Within r²SCAN, InTaO₄ (indium tantalate) (#109) is found to have a maximum longitudinal piezoelectric stress coefficient of 0.53 C/m², a maximum longitudinal piezoelectric coefficient d_33* of 1.3 pC/N, a largest piezoelectric shear constant d of 1.5 pC/N, a hydrostatic piezoelectric strain coefficient (magnitude) of 1.4 pC/N, a largest longitudinal piezoelectric voltage constant of 7.3 mV m/N and a largest electromechanical coupling k_t² of 0.4 %.